MgZn2-type HfAl2 was studied in MACE-MPA-0 (a learned potential that was trained on PBE), at its own relaxed structure and not DFT's, where its unit cell volume (12 atoms) equals 208.6 Å³ and its volume per atom equals 17.38 Å³.